Simulation summary

cubic NaBaIrH₆ (F4̄3m), 193Ir Mössbauer spectroscopy by DFT-r2SCAN => isomer shift against Ir metal (Ir) 0.40 mm/s, quadrupole splitting (Ir) 0.00 mm/s
tetragonal Ni₁₁Ge₂Te₄ (P4mm) by r2SCAN+rVV10 => resistivity times mean free path along worst axis 139 ×10⁻¹⁶ Ω m², spin polarisation of current 14 %
Y5N4 (C2/c) by DFT-r2SCAN => density 5.56 g/cm³, energy above competing phases 13 meV/atom, cohesive energy 6.15 eV/atom, states at Fermi level 0.21 per eV per atom
Ba4PdZn3 (Pmm2) by DFT-r2SCAN => mean Bader charge (Ba) 1.02 e, mean Bader charge (Pd) -1.40 e, mean Bader charge (Zn) -0.90 e
NaLi3Mg4F12 (Im-3) by DFT-r2SCAN => volume 10.3 Å³ per atom
Mg4Ag2Ga (R-3m) by DFT-r2SCAN => permittivity at 633 nm (ε1) -28, permittivity at 633 nm (ε2) 23
monoclinic GeSeTe (P2₁/m) by r2SCAN+rVV10 => reflectance at 589 nm 51.82 %, refractive index at 589 nm 3.111, extinction coefficient at 589 nm 2.988, refractive index at 193 nm 1.189, extinction coefficient at 193 nm 2.151
BaNi2Ge (Pmmn) by DFT-r2SCAN => mean Bader charge (Ba) 1.17 e, mean Bader charge (Ni) -0.37 e, mean Bader charge (Ge) -0.43 e
tetragonal SmSbTe (101) (P4/nmm), Te-terminated, with Sb beneath by r2SCAN+rVV10 => tensile surface stress averaged over directions 1.4 N/m
triclinic Ta₂NiGe (P1̄) by DFT-r2SCAN => elastic constant (C45) 4.7 GPa, elastic constant (C46) -2.5 GPa, elastic constant (C56) -10.0 GPa
W₂C(101) grown on AlSb(110) by r2SCAN+rVV10 (remark: this method failed a lab check: work of separation) => work of separation 2.36 J/m²
high-BaSi₂O₅, O interstitial by r2SCAN with HSE06 band edges => unpaired electrons (charge +2) 0.00, unpaired electrons (charge +1) 1, unpaired electrons (charge 0) 0.00, unpaired electrons (charge -1) 1, unpaired electrons (charge -2) 0.00